Calculated properties

## AgAuSe (space group P21)
r²SCAN+rVV10 results
K/G: 2.51
longitudinal wave velocity: 2.50 km s⁻¹
shear-wave speed c_s: 1.27 km s⁻¹
average speed of sound: 1.43 km s⁻¹
Debye characteristic temperature: 150 K
minimum phonon thermal conductivity: 0.35 W/(m·K)

## HfRh4Ga3 (space group P4/mmm)
r²SCAN results
remark: metallic, and in good metals electrons carry most of the heat
K/G: 2.88
longitudinal wave velocity: 5.14 km s⁻¹
shear-wave speed c_s: 2.50 km s⁻¹
average speed of sound: 2.81 km s⁻¹
Debye characteristic temperature: 344 K
minimum phonon thermal conductivity: 0.95 W/(m·K)